| crystal | space group | method | result |
|---|---|---|---|
| Co4NbV3 | I4/mmm | HSE06 | unit-cell volume 189.9 Å³; number of formula units Z 2 |
| TaPd7 | C2/m, No. 12 | SevenNet-l3i5 (machine-learned potential) | unit-cell volume (Z = 2) 251.2 Å³ |
| Sr3PtIn3Sn2 | P-62m, No. 189 | r²SCAN-L | unit-cell volume 252.9 Å³; number of formula units Z 1 |
| TiIrNi2Si4 | Pm, No. 6 | PBEsol | unit-cell volume (8 atoms) 101.6 Å³ |
| Zr2VRe | R-3m, No. 166 | r2SCAN | unit-cell volume (hexagonal axes, Z = 3) 221.5 Å³ |
| YRhBi2 | C2/m | PBEsol | unit-cell volume 383.9 Å³; number of atoms in the cell 16 |
| ilmenite-type MnSnO3 | R-3 | PBEsol | unit-cell volume (hexagonal axes) 358.9 Å³; number of atoms in the cell 30 |
| LaPt2Al2 | P4/mmm, No. 123 | HSE06 | unit-cell volume 98.73 Å³; number of formula units Z 1 |
| Lu2Sn2O7 (lutetium stannate) | Fd-3m, No. 227 | MACE-MPA-0 (machine-learned potential) | unit-cell volume 1103 Å³; number of atoms in the cell 88 |
| SrHfBi2Sb2 | Aem2, No. 39 | PBEsol | unit-cell volume 701.2 Å³; number of formula units Z 4 |
| MgLaAgSi2 | I-4m2, No. 119 | MACE-MPA-0 (machine-learned potential) | unit-cell volume 204.6 Å³; number of atoms in the cell 10 |
| YZrGe | P4/nmm, No. 129 | r2SCAN | unit-cell volume 139.3 Å³; number of formula units Z 2 |
| SiSb4S7 | P-3m1, No. 164 | vdW-DF3-opt2 | unit-cell volume (12 atoms) 277.3 Å³; volume per atom 23.11 Å³ |
| LaCu2Si | P63/mmc, No. 194 | r2SCAN | unit-cell volume 148.8 Å³; number of atoms in the cell 8 |
| Sn3Te4 | C2/m, No. 12 | r2SCAN | unit-cell volume (14 atoms) 460.7 Å³; volume per atom 32.91 Å³ |
| B2 IrAl | - | MS1 | unit-cell volume (Z = 1) 26.62 Å³ |
| V5Cr3 | P4/mmm, No. 123 | r2SCAN | unit-cell volume (Z = 1) 101.0 Å³ |
| BaPbUCoO6 | F-43m, No. 216 | PBEsol+U | unit-cell volume (Z = 4) 559.7 Å³ |
| Mn5CoNi4 | P4/m, No. 83 | r2SCAN | unit-cell volume (Z = 1) 123.3 Å³ |
| KRh3O6 | P-31m, No. 162 | r2SCAN | unit-cell volume (Z = 1) 154.7 Å³ |
| Ca2In | Cmc21 | r2SCAN | unit-cell volume (12 atoms) 397.4 Å³ |
| InTaO3 | R3 | r2SCAN | unit-cell volume (hexagonal axes, 60 atoms) 892.8 Å³ |
| TaNb6Pd | Pm-3, No. 200 | r²SCAN+SOC | unit-cell volume 143.0 Å³; number of atoms in the cell 8 |
| TaNi2Si2 | I4/mmm, No. 139 | MS-PBEl | unit-cell volume (10 atoms) 126.5 Å³; volume per atom 12.65 Å³ |